α-Dy$_{2}$Si$_{2}$O$_{7}$ / DFT (r2SCAN) / mean Dy Bader volume 13.2 Å^3 / mean Si Bader volume 2.8 Å^3 / mean O Bader volume 14.1 Å^3
PdPt$_{8}$In$_{2}$ in Immm, orthorhombic / DFT (r2SCAN) / mean Pd Bader volume 13.7 Å^3 / mean Pt Bader volume 17.6 Å^3 / mean In Bader volume 14.7 Å^3